{"compound": "rhombohedral Sb2Te3 (0001)/SiO2 (100) (P43212)", "method": "r2SCAN+rVV10", "minimum atom–atom distance between film and substrate [Å]": 2.01, "interface dipole [eV]": -2.81}
{"compound": "cubic AlLa3O", "space_group": "Pm-3m, no. 221", "method": "r2SCAN meta-GGA", "line resistivity at 8 nm linewidth and 300 K (square cross-section, r2SCAN with any spin-orbit coupling correction) [μΩ cm]": 37.9, "Drude relaxation time at room temperature (r2SCAN, with any spin-orbit correction) [fs]": 13.4, "phonon contribution to the resistivity at 77 K from Ziman's formula with the r2SCAN functional and any spin-orbit coupling (SOC) correction [μΩ cm]": 4.47, "plasma energy ħω_p calculated with r2SCAN, including any SOC shift [eV]": 3.85, "relative increase in electron-phonon resistivity with temperature at room temperature in r²SCAN (spin-orbit correction included, if any) [% per K]": 0.358, "r2SCAN electrical resistivity anisotropy ratio (max/min, including any SOC correction)": 1.00}
{"compound": "La6Cu8P8O3", "space_group": "C222", "method": "r2SCAN meta-GGA", "atomic volume [Å³/atom]": 17.1}
{"compound": "RbAgSeO4", "space_group": "P63", "method": "r2SCAN shifted to the HSE06 gap", "refractive index extrapolated to infinite wavelength": 1.67, "optical dielectric constant": 2.80, "n at 589 nm": 1.70, "static electronic birefringence": 0.006, "birefringence at 589 nm": 0.007, "reciprocal dispersive power": 39}